Simulation summary

* Ti$_{4}$N$_{3}$ in #65: r²SCAN density of states within about 0.2 eV of the Fermi level 0.511 states/eV per atom
* YCr$_{6}$P$_{4}$ in #187: r²SCAN states at the Fermi level 0.32 per eV per atom
* TaVO$_{5}$ in #85: GW (G0W0 from r2SCAN) calculated band gap 3.71 eV
* Ca3Rh2Zn in R-3c: r²SCAN nearest neighbours (Rh–Zn) 2.41 Å, nearest neighbours (Ca–Rh) 2.93 Å
* CaMg$_{3}$In$_{9}$ in #12: r²SCAN absorption of a small sphere in water (400 to 700 nm) 6.5 μm²/μm³, absorption of a small sphere in water (700 to 1350 nm) 1.9 μm²/μm³
* AgInSbS4 in Imma, (101) surface, ending in half a plane of Sb over Ag: r²SCAN outer atoms move out from slab middle (Sb) -0.25 Å
* V$_{6}$BC$_{3}$ in #11: r²SCAN field gradient Vzz (B) 0.21 ×10²¹ V/m², field gradient's asymmetry (B) 0.19, quadrupole coupling size (B) 0.208 MHz, highest NQR line (B) 0.104 MHz
* Li4OI2 in I4/mmm: GGA-PBEsol lowest optical phonon at the zone centre (negative if imaginary) 64.25 cm⁻¹, mean electronic relative permittivity 4.260, lattice thermal conductivity across the c axis at 300 K 2.509 W/(m K), lattice thermal conductivity along the c axis at 300 K 0.863 W/(m K), long-wavelength refractive index (mean over directions) 2.064
* costibite CoSbS in #31: r²SCAN states at Fermi level with spin-orbit coupling 0.04 per eV per atom
* ordered FrNdMg$_{0.5}$Cd$_{0.5}$Po$_{3}$ in #38: r2SCANh density 6.83 g/cm³
* ordered Cs$_{0.5}$Rb$_{0.5}$NO$_{3}$ in #15: r2SCAN shifted to the HSE06 gap onset of direct absorption at 1 per μm 6.54 eV, calculated onset above band gap 1.35 eV, onset of direct absorption at 10 per μm 6.68 eV, direct absorption at 589 nm 0.00 per μm, efficiency of an ideal solar cell 0.5 μm thick by direct absorption 0.0 %
* Na$_{3}$InI$_{2}$Cl$_{4}$ in #2, +3% (001) biaxial strain: PET-OMAD-S+D3(BJ) (machine-learned potential) lowest optical phonon at the zone centre (negative if imaginary) 28.29 cm⁻¹
* Ba$_{4}$Pd$_{3}$Au in #25: r²SCAN reflectance (450 nm) 42 %, reflectance (550 nm) 42 %, reflectance (633 nm) 42 %, reflectance (650 nm) 42 %
* SrV$_{2}$F$_{6}$ in #162: r2SCAN+U rms displacement along one axis at 298 K (Sr) 0.098 Å, rms displacement along one axis at 298 K (V) 0.096 Å, rms displacement along one axis at 298 K (F) 0.131 Å
* Sr$_{3}$La$_{3}$Si$_{4}$ in #38: r²SCAN states at the Fermi level per eV per atom of its element (Sr 4d) 0.14, states at the Fermi level per eV per atom of its element (La 5d) 0.26, states at the Fermi level per eV per atom of its element (La 4f) 0.035, states at the Fermi level per eV per atom of its element (Si 3p) 0.19
* zvyagintsevite (Pd$_{3}$Pb): r²SCAN density of states within about 0.4 eV of the Fermi level 0.460 states/eV per atom